DFT results

We ran PBE+U on Li5Ni2Fe5O12 (C2, monoclinic) and found that its unit cell volume is 443.0 Å³ and its number of formula units Z is 2.

We ran DFT-HSE06 on Ba3La2Sb2Se3 (R3m, rhombohedral) and found that its volume of the conventional unit cell (hexagonal axes) is 1084 Å³ and its number of formula units Z is 3.

We ran SevenNet-l3i5 (machine-learned potential) on PbTe (P6_3/mmc, hexagonal) and found that its volume of the conventional unit cell is 141.9 Å³ and its number of atoms in the cell is 4.

We ran DFT-r2SCAN on Mg3BN3 (P4/mmm, tetragonal) and found that its unit cell volume (7 atoms) is 74.30 Å³.

We ran DFT-PBE on ZrTiO4 (Pmn2_1, orthorhombic) and found that its unit cell volume is 142.5 Å³ and its number of atoms in the cell is 12.

When CdCo2P2 (I4/mmm) is calculated with DFT-r2SCAN, the volume of the unit cell is 132.0 Å³ and the number of atoms in the cell is 10.

When C10H10O4Te2 (P-1, triclinic) is calculated with rVV10, the cell volume is 292.8 Å³ and the number of formula units Z is 1.

When AlSiCN (Pna21) is calculated with DFT-r2SCAN, the cell volume V (Z = 4) is 166.2 Å³ and the volume per atom is 10.39 Å³.